{"compound": "Mg3B7O13F", "space_group": "R3c", "system": "at 300 K", "method": "DFT (r2SCAN)", "frequency at which the normalised accumulated lattice thermal conductivity for 100 nm crystallites reaches 50% [1/cm]": 122, "frequency at which the normalised accumulated lattice thermal conductivity for 100 nm crystallites reaches 90% [1/cm]": 272}
{"compound": "Au2InGaO6", "space_group": "C2/c", "system": "at 300 K", "method": "DFT (r2SCAN)", "frequency at which the normalised accumulated lattice thermal conductivity for 100 nm crystallites reaches 50% [1/cm]": 80, "frequency at which the normalised accumulated lattice thermal conductivity for 100 nm crystallites reaches 90% [1/cm]": 211}